DFT results

Q: What does r2SCAN+rVV10 give for the rubidium trifluoromethoxide (101) surface (P2_1/c, #14)?
A: The surface energy is 0.24 J/m2.

Task: estimate the r²SCAN result for the ZnPdGaO4 (001) surface (C2/m, #12) (a half layer of Ga termination above Zn).
Answer: surface energy 1.32 J/m2

Task: estimate the r²SCAN result for the Sr2Al2SiO7 (11-1) surface (P2_1, #4).
Answer: surface energy 1.35 J/m2

Q: What does r²SCAN give for the LuTaOs4Sn2 (112) surface (P4/mmm, #123)?
A: The surface energy is 2.09 J/m2.

Task: estimate the r²SCAN result for the NbNiSi (011) surface (Cmcm, #63).
Answer: surface energy 2.77 J/m2

Task: estimate the r2SCAN+rVV10 result for the CuHgSe2 (116) surface (I-42d, #122).
Answer: surface energy 0.48 J/m2

Q: What does r²SCAN give for the (111) surface of CaYAl4 (F-43m)?
A: The surface energy is 1.07 J/m2.

Task: estimate the r²SCAN result for the (21-30) surface of Mn3SiB (P-6m2).
Answer: surface energy 1.83 J/m2

Q: What does r2SCAN+U give for the Cs3MnO3 (010) surface (P-1, #2) (Cs termination above Cs and 2 O) (remark: The ionisation energy lies outside the usual range, so it may be wrong)?
A: The surface energy is 0.22 J/m2.

Q: What does LDA give for the PoGa2Se4 (100) surface (I4/m, #87) (11.3 Å film) (remark: doubtful: it includes the strain energy of another functional's geometry)?
A: The surface energy is 0.41 J/m2.

Q: What does GGA-PBEsol give for the Ca2TcC2 (011) surface (Pnma, #62)?
A: The surface energy is 0.99 J/m2.

Task: estimate the r2SCAN+rVV10 result for the (021) surface of CsLuCdTe3 (Cmcm) (ending in half a plane of Lu over Te).
Answer: surface energy 0.53 J/m2

Task: estimate the HSE result for the MoPt2 (110) surface (Immm, #71) (11.3 Å film) (remark: doubtful: it includes the strain energy of another functional's geometry).
Answer: surface energy 2.29 J/m2

Task: estimate the r2SCAN+rVV10 result for the SmAl3Br12 (10-12) surface (P3_121, #152).
Answer: surface energy 0.18 J/m2

Task: estimate the r²SCAN result for the Cd3MnS4 (100) surface (P-43m, #215).
Answer: surface energy 0.64 J/m2

Q: What does r²SCAN give for the La3Pd4 (14-50) surface (R-3, #148) (Pd termination above La)?
A: The surface energy is 0.94 J/m2.

Q: What does r²SCAN give for the (001) surface of Ta3W2MoN4 (Amm2)?
A: The surface energy is 1.37 J/m2.

Q: What does r²SCAN give for the ZrTiW4 (110) surface (F-43m, #216)?
A: The surface energy is 3.17 J/m2.

Task: estimate the MACE-MPA-0 (machine-learned potential) result for the (0001) surface of NpCl3 (P63/m) (10.5 Å film).
Answer: surface energy 0.29 J/m2

Q: What does r²SCAN give for the LiSr2ReN4 (001) surface (P2_1/m, #11) (Sr termination above N)?
A: The surface energy is 0.85 J/m2.

Q: What does r²SCAN give for the Pd4InSb (110) surface (Pnma, #62)?
A: The surface energy is 1.02 J/m2.

Q: What does r²SCAN give for the Er3Zr2Sn4 (100) surface (P2_1/c, #14)?
A: The surface energy is 1.21 J/m2.

Q: What does r²SCAN give for the Sc5Ta3B4C6 (01-12) surface (P3m1, #156)?
A: The surface energy is 2.54 J/m2.

Task: estimate the r²SCAN result for the (101) surface of TiTaO3N (P21).
Answer: surface energy 1.19 J/m2